Simulation summary

r2SCAN+rVV10 predicts that NaAcSb2Se (space group P21/m) has a width of the hyperbolic energy window of 0.27 eV, a CIELAB chroma C*ab of 8, a perceptual lightness L* of 77, a red–green coordinate a* of -1, a CIELAB yellow-blue coordinate b* of 8 and a lowest principal plasma energy of 0.59 eV.

r2SCAN+rVV10 gives AgBi6S9 (space group C2/m) a largest principal plasma frequency of 3.23 eV and a ratio of the highest to the intermediate plasma energy ħω_p of 1.3.

r2SCAN+rVV10 gives RbNaO (space group Cmcm) a mass density of 3.29 g/cm3, an energy relative to competing phases of 207 meV/atom and a cohesion energy of 2.67 eV per atom.

r2SCAN predicts that Zr2VN3 (space group P-3m1) (remark: doubtful) has a resistivity–mean free path product in the basal plane of 7.847 10⁻¹⁶ Ω m², a ρλ product along [001] of 10.65 10⁻¹⁶ Ω m², an isotropic Poisson ratio (VRH) of 0.262, a longitudinal sound velocity vl (polycrystalline) of 8.231 km s⁻¹, an aggregate shear-wave velocity VS of 4.677 km s⁻¹ and a ΘD (elastic) of 697.7 K.

r2SCAN+rVV10 gives TlBS2 (space group R-3m) a formation energy of -0.56 eV per atom.

r2SCAN predicts that Y2MgGa2 (space group P4/mbm) has a total magnetic moment per atom of 0.00 Bohr magnetons per atom.

r2SCANh predicts that FeCrO3(PO4) (space group P1) has a maximum local magnetic moment of 3.95 μB, a net magnetization of 0.00 T and a ferromagnetic stabilization energy relative to the lowest competing magnetic order of -13 meV per magnetic atom.

HSE06+D3 gives cinnabar (HgS) (space group P3221) a calculated minimum vertical gap between the valence and conduction bands of 2.21 eV, a mass density of 8.38 g/cm3 and an energy relative to competing phases of -174 meV/atom. When it is measured, the band gap is 2.03 eV (α (cinnabar), 298 K, direct) and the density is 8.1 g/cm³ (cinnabar).